Calculated properties

[DFT (PBEsol)] LiGaS2 (P-3m1): unit-cell volume = 64.45 Å³, number of atoms in the cell = 4, volume per atom = 16.11 Å³
[r2SCAN+SOC] HfSH2 (R3m): conventional cell volume (hexagonal axes) = 131.1 Å³, number of formula units Z = 3, volume per atom = 10.93 Å³